r²SCAN+rVV10 shifted to the HSE06 gap predicts that C17H12F4O in P-1 has a calculated onset above band gap of 0.05 eV, an onset of direct absorption at 10 per μm of 3.52 eV, a direct absorption at 589 nm of 0.00 per μm and an efficiency of an ideal solar cell 0.5 μm thick by direct absorption of 1.2 %. r²SCAN+rVV10 predicts that P-3m1 Sb2Te(0001) on P63/mmc LiO(10-10) (remark: this method failed a lab check: work of separation) has a work of separation of 0.223 J/m². r²SCAN+rVV10 predicts that tetragonal GeO2 (101) with a C15 YNi2 (111) overlayer has a shortest distance across of 1.91 Å. DFT (PBEsol) predicts that AuGa(011) in Pnma has a surface energy of 0.9 J/m². r2SCAN meta-GGA gives TiCoRhZn in F-43m a volume of 13 Å³ per atom. MACE-MPA-0 (machine-learned potential) predicts that Au2InAlS2Se2 in P1 has a bulk modulus of 21 GPa. r2SCAN meta-GGA gives AgHf4N3 in R-3m a colour CIELAB (L*) of 83, a colour CIELAB (a*) of 6, a colour CIELAB (b*) of -2 and a colour CIELAB (C*) of 6. HSE06+D3 gives BaAgCdGaPo4 in I-4 a calculated band gap of 0.0 eV. r2SCAN meta-GGA gives Tl2TiW3O12 in C2 an energy above hull of 0.0 meV/atom, a cohesive energy of 6.02 eV/atom, a density of 7.30 g/cm³ and a formation energy with spin-orbit coupling of -2.274 eV/atom. r2SCAN meta-GGA predicts that Pb2ZrTiO6 in Cm has a volume of 14 Å³ per atom. r2SCAN meta-GGA predicts that SrTi4N6 in Cmcm has a hole mass (along a) of 0.69 m_e, a hole mass (along b) of 1.4 m_e and a hole mass (along c) of 4.3 m_e. r2SCAN meta-GGA gives CuAlSeS in Cc a shear modulus of 34.8 GPa, a Young's modulus of 91.1 GPa, a Poisson ratio of 0.31, a density of 4.20 g/cm³, a hydrostatic bulk modulus of 79.5 GPa and a universal anisotropy index of 0.78.